DFT results

r2SCAN shifted to the HSE06 gap gives MoMgSr₂O₆ double perovskite (space group No. 14) a refractive index in the long-wavelength limit of 2.16, an electronic contribution to the dielectric constant of 4.67, a refractive index at a wavelength of 589 nm of 2.25, a birefringence in the long-wavelength limit of 0.006, a birefringence value (Δn) at λ = 589 nm of 0.005 and an Abbe number Vd of 16.